r²SCAN predicts that Fe6CoGe (#166) has a formation energy of -0.1 eV/atom.
r²SCAN gives SrPdAs2 (#63) a colour CIELAB (L*) of 76, a colour CIELAB (a*) of 2, a colour CIELAB (b*) of 17 and a colour CIELAB (C*) of 17.
r²SCAN gives TaFeGa (#189) a volume of 14 Å³/atom.
HSE06 gives a (11-20)-oriented BaThSb2 surface (#166) (d_slab = 4.6 Å) a surface ionization energy of 4.3 eV.